According to r2SCAN+U, from the elastic constants, cubic TiV₂O₄ (titanium vanadium oxide) (Fd-3m) has a compressional wave speed in the polycrystal of 7.69 km/s, a polycrystalline transverse sound velocity of 3.84 km/s and a Debye temperature (TD) derived from the elastic tensor of 576 K. According to r2SCAN, from the elastic constants, trigonal Mg₄Sb₂O₉ (P-3c1) has a compressional wave speed in the polycrystal of 7.47 km/s, a polycrystalline transverse sound velocity of 4.28 km/s and a Debye temperature (TD) derived from the elastic tensor of 641 K.